BaAg$_{2}$IrBr$_{8}$ (P$\bar{1}$) was studied in r²SCAN+rVV10, where its resistivity–mean free path product along the worst axis equals 152 ×10⁻¹⁶ Ω m². Within r²SCAN, HfRhAu$_{2}$ (P4/nmm) is found to have a resistivity–mean free path product along the worst axis of 12.9 ×10⁻¹⁶ Ω m². W$_{5}$As$_{4}$ (I4/m) was studied in r²SCAN, where its resistivity–mean free path product along the worst axis equals 39.9 ×10⁻¹⁶ Ω m². Within r²SCAN, La3Au4Ga2 (C2/m) is found to have a resistivity–mean free path product along the worst axis of 18.5 ×10⁻¹⁶ Ω m².